DFT results

- K8Li8Pb7SnF48 [P312]: PBE0 volume of the unit cell 1200 Å³, number of atoms in the cell 72
- Ba2TaN3 [C2/c]: r²SCAN volume of the unit cell 973.0 Å³, number of atoms in the cell 48
- Y₃GaN [Pm-3m]: r²SCAN volume of the unit cell 106.3 Å³, number of atoms in the cell 5, volume per atom 21.26 Å³
- SrRh₃Ge₂ [Imma]: r²SCAN volume of the unit cell 420.5 Å³, number of formula units Z 4